First-principles data

Task: estimate the r²SCAN+D3(BJ) result for TiMo3S8 in P-6m2.
Answer: unit-cell volume (12 atoms) 217.4 Å³

Task: estimate the LDA result for Cd2PbI6 in No. 160.
Answer: unit-cell volume (hexagonal axes, 27 atoms) 941.0 Å³

Q: What does PBEsol give for Zn4Cd2STe4Se in No. 8?
A: The unit-cell volume is 657.7 Å³ and the number of atoms in the cell is 24.

Q: What does r²SCAN+D3(BJ)-ATM+SOC give for BiCuSr in No. 194?
A: The unit-cell volume (6 atoms) is 162.6 Å³.

Q: What does r2SCAN give for Al9Zn4La11 in No. 65?
A: The unit-cell volume (48 atoms) is 1256 Å³.

Task: estimate the LDA result for MgTi3C in Pm-3m.
Answer: unit-cell volume (5 atoms) 73.15 Å³

Task: estimate the MACE-MPA-0 (machine-learned potential) result for PbZn2S3 in No. 164.
Answer: unit-cell volume (Z = 1) 118.0 Å³

Task: estimate the OFR2 result for ZnNi3 in No. 221.
Answer: unit-cell volume 43.67 Å³ and number of atoms in the cell 4

Task: estimate the PBE result for TaSi in No. 65.
Answer: unit-cell volume (4 atoms) 63.32 Å³ and volume per atom 15.83 Å³

Task: estimate the r²SCAN+rVV10 result for Mo3I8 in No. 14.
Answer: unit-cell volume (Z = 4) 1554 Å³

Q: What does r2SCAN give for Ta4Mn7Si in P-3m1?
A: The unit-cell volume (Z = 1) is 161.5 Å³ and the volume per atom is 13.46 Å³.

Task: estimate the PET-OMAD-S (machine-learned potential) result for SnGe2Si5 in No. 111.
Answer: unit-cell volume 177.7 Å³, number of atoms in the cell 8 and volume per atom 22.21 Å³

Q: What does PET-OMAD-S (machine-learned potential) give for CdIn4As4Se in R3m?
A: The unit-cell volume (hexagonal axes) is 848.5 Å³, the number of formula units Z is 3 and the volume per atom is 28.28 Å³.

Task: estimate the r2SCAN result for SnMg2S3 in No. 71.
Answer: unit-cell volume 243.1 Å³ and number of formula units Z 2

Q: What does PET-OMat-S (machine-learned potential) give for TiAl5TaRe2 in Cm?
A: The unit-cell volume (Z = 2) is 278.6 Å³.

Task: estimate the r2SCAN result for AuW5 in No. 65.
Answer: unit-cell volume (Z = 2) 192.9 Å³ and volume per atom 16.08 Å³